Ti5Mo3 (P4/mmm), -2.25% uniaxial strain along [001], other dimensions held / PBEsol+DMFT / linear specific heat coefficient γ 35.496 mJ/(mol K²)
Ca2Rh3Pt (R-3m, no. 166), at p = 2.5 GPa / PBEsol+DMFT / linear specific heat coefficient γ 11.856 mJ/(mol K²)
TiAu4 (I4/m), -1% biaxial strain in the (001) plane / PBEsol+DMFT / linear specific heat coefficient γ 9.095 mJ/(mol K²)
Sc4RuAg2Ga (R-3m) / PBEsol+DMFT / linear specific heat coefficient γ 12.312 mJ/(mol K²)
T′-La4Ni3O8, at p = 6 GPa / PBEsol+DMFT / linear specific heat coefficient γ 25.86 mJ/(mol K²)
Ba2CaC6O6N6 (R-3, no. 148) / r2SCAN / C_V,m at 50 K 63 J/(mol K) / C_V,m at 100 K 141 J/(mol K) / C_V,m at 200 K 227 J/(mol K) / C_V,m at 298 K 290 J/(mol K) / C_V,m at 600 K 410 J/(mol K) / C_V,m at 1000 K 472 J/(mol K)
orthorhombic PdSi, -2.4% [001] uniaxial strain / PBEsol+DMFT / linear specific heat coefficient γ 0.982 mJ/(mol K²)
zircon LuVO4, element: V / r2SCAN+U, harmonic, at constant volume / harmonic lattice specific heat at T = 298 K at the r²SCAN+U level 111.0 J/(mol K)
Fe4IrAl5 (110) (P4/mmm, no. 123), 4.1-Å-thick slab / PBEsol+DMFT / linear specific heat coefficient γ 191.1 mJ/(mol K²)
Pt4SiB (C2/m, no. 12) / r2SCAN / E above hull 24 meV atom⁻¹ / E_coh 6.10 eV/atom / electronic density of states at the Fermi level N(E_F) 0.13 per eV per atom / unenhanced Sommerfeld coefficient γ 1.80 mJ/(mol K²) / mass per unit volume 15.98 g/cm3 / SOC-corrected formation energy -0.472 eV/atom
Fe3Co (P4/mmm, no. 123) / r2SCAN / entropy of lattice vibrations at 50 K 2.8 J/(mol K) / entropy of lattice vibrations at 100 K 19.6 J/(mol K) / entropy of lattice vibrations at 200 K 63.2 J/(mol K) / entropy of lattice vibrations at 298 K 96.8 J/(mol K) / entropy of lattice vibrations at 600 K 162.8 J/(mol K) / entropy of lattice vibrations at 1000 K 212.8 J/(mol K)
BaMgNi5P2 (P4/mmm) / PBEsol+DMFT / linear specific heat coefficient γ 19.026 mJ/(mol K²)